Crystal & Symmetry & Theory & Result \\
\hline
Na3BS3 & C2/c & r2SCAN & conventional cell volume 573.4 Å³; number of formula units Z 4 \\
hcp Cd & - & optB88-vdW & unit-cell volume (2 atoms) 45.18 Å³ \\
hexagonal close-packed Ru & - & GFN1-xTB (tight binding) & unit-cell volume (2 atoms) 28.13 Å³ \\
monoclinic K4Os2O9 & C2 & r2SCAN & unit-cell volume 1018 Å³; number of formula units Z 4 \\